When K₇TbTe₂ (potassium terbium telluride) [R3̄m] is calculated with r2SCAN+rVV10, the volume of the conventional unit cell (hexagonal axes, 30 atoms) is 1702 Å³ and the volume per atom is 56.72 Å³.

When Na₂Li₂PbO₄ (sodium lithium lead oxide) [C2] is calculated with r2SCAN, the volume of the conventional unit cell (Z = 6) is 598.3 Å³.

We ran r2SCAN on GaBa₂GeP [P2₁/m] and found that its volume of the conventional unit cell (10 atoms) is 324.2 Å³.

We ran r2SCAN on Y6Mg23S [Fm-3m] and found that its volume of the conventional unit cell is 2882 Å³ and its number of atoms in the cell is 120.

When Al₂BSb₃ [P3m1] is calculated with PBEsol, the volume of the conventional unit cell is 153.0 Å³ and the number of atoms in the cell is 6.

We ran r2SCAN+rVV10 on AgAuSe (silver gold selenide) [Pbcm] and found that its volume of the conventional unit cell (Z = 4) is 274.6 Å³.

When TiPtPdAu intermetallic [I4̄m2] is calculated with r2SCAN, the volume of the conventional unit cell (Z = 2) is 123.9 Å³.

When cubic scandium sesquioxide is calculated with RPBE, the volume of the conventional unit cell (80 atoms) is 993.6 Å³ and the volume per atom is 12.42 Å³.

When FeRuP₃ (iron ruthenium phosphide) [C2/m] is calculated with r2SCAN+rVV10, the volume of the conventional unit cell (Z = 4) is 263.2 Å³.

We ran r2SCAN on orthorhombic lanthanum scandium oxide [Pnma] and found that its volume of the conventional unit cell (Z = 4) is 266.4 Å³.

When Na2H4InO4Cl [P4/nmm] is calculated with SevenNet-l3i5 (machine-learned potential), the volume of the conventional unit cell (24 atoms) is 329.6 Å³.

We ran r2SCAN on Hg2CdO2(SO4) [P-1] and found that its volume of the conventional unit cell is 295.4 Å³, its number of atoms in the cell is 20 and its volume per atom is 14.77 Å³.

We ran SOGGA on PbCd₃Se₄ (lead cadmium selenide) [I4̄2m] and found that its volume of the conventional unit cell (Z = 2) is 485.6 Å³.

We ran r2SCAN on Fe₃Te (iron telluride) [P4/nmm] and found that its volume of the conventional unit cell is 463.7 Å³ and its number of atoms in the cell is 24.

We ran r2SCAN+rVV10 on Tm2TeS2 [Immm] and found that its volume of the conventional unit cell is 282.9 Å³ and its number of formula units Z is 2.

We ran r2SCAN+D3(BJ)+SOC on HgCdTe2 [Cm] and found that its volume of the conventional unit cell is 552.6 Å³ and its number of formula units Z is 4.

We ran PBEsol on Sr₃Mg₂CoO₆ (strontium magnesium cobalt oxide) [C2] and found that its volume of the conventional unit cell is 359.5 Å³ and its number of atoms in the cell is 24.

When magnesium germanium nitride (MgGeN₂) [P3m1] is calculated with PBEsol, the volume of the conventional unit cell is 47.89 Å³ and the number of atoms in the cell is 4.

We ran r2SCAN+U on FeSb2O3F2 [Cmcm] and found that its volume of the conventional unit cell is 543.0 Å³, its number of atoms in the cell is 32 and its volume per atom is 16.97 Å³.

We ran PBEsol on Mo₂Ba₂NO₅ [P4/mmm] and found that its volume of the conventional unit cell (10 atoms) is 128.9 Å³ and its volume per atom is 12.89 Å³.

When Cr₄B (chromium boride) [Cmcm] is calculated with r2SCAN, the volume of the conventional unit cell (Z = 4) is 224.2 Å³.

When silver(I) tellurite (Ag₂TeO₃) [Pma2] is calculated with MACE-MPA-0+D3(BJ) (machine-learned potential), the volume of the conventional unit cell is 178.8 Å³, the number of atoms in the cell is 12 and the volume per atom is 14.90 Å³.

We ran PBE on RuFe₂Pd intermetallic [P4/mmm] (remark: doubtful) and found that its volume of the conventional unit cell is 54.44 Å³ and its number of atoms in the cell is 4.

We ran SevenNet-0 (machine-learned potential) on Hg3SSeTe [P3m1] and found that its volume of the conventional unit cell (6 atoms) is 189.2 Å³ and its volume per atom is 31.54 Å³.